[r2SCAN+U] rhombohedral Cs3Mo2Br9 [R3m]: total magnetic moment per atom = 0.00 Bohr magnetons per atom
[HSEsol] tetragonal Cs2BiCuCl6 [P4/mmm]: total magnetic moment per atom = 0.00 Bohr magnetons per atom
[r2SCAN meta-GGA] BaHgSi [P63/mmc]: total magnetic moment per atom = 0.00 Bohr magnetons per atom
[r2SCAN meta-GGA] orthorhombic YbPdSn: total magnetic moment per atom = 0.00 Bohr magnetons per atom
[r2SCAN+U] BiCoF6 [P42/mcm]: total magnetic moment per atom = 0.00 Bohr magnetons per atom
[r2SCAN meta-GGA] Cs2AgBiCl6 double perovskite [Fm-3m]: total magnetic moment per atom = 0.00 Bohr magnetons per atom
[r2SCAN0] rhombohedral SrSiF6 [R-3]: total magnetic moment per atom = 0.00 Bohr magnetons per atom
[r2SCAN meta-GGA] tetragonal CoPt2Zn [P4/mmm]: total magnetic moment per atom = 0.00 Bohr magnetons per atom
[r2SCAN+rVV10] trigonal Ni2PdI6 [P-31m]: total magnetic moment per atom = 0.00 Bohr magnetons per atom
[r2SCAN+rVV10] Rb3Li3Sb2 [R-3m]: total magnetic moment per atom = 0.00 Bohr magnetons per atom
[DFT (PBE)] tetragonal CaPd2O4 [I41/a]: total magnetic moment per atom = 0.00 Bohr magnetons per atom
[r2SCAN meta-GGA] trigonal CsAcAu2Hg2 [P-3m1]: total magnetic moment per atom = 0.00 Bohr magnetons per atom